Simulation summary

Crystal  Space group  Case  Method  Electronic heat capacity coefficient γ [mJ/(mol K²)]
Cu₆Pd₂BiSb  P-6m2  keeping the Cu₆In₂BiSb lattice  PBEsol+DMFT  9.58
FeZn₂  Cmcm  (0 1 0) slab, film thickness 13.9 Å  PBEsol+DMFT  31.98
CoNi₂InSb  P-6m2  ε_[1-100] = +0.75%, uniaxial  PBEsol+DMFT  17.290
Co₂Au₂GaSb  P-6m2  -  PBEsol+DMFT  20.784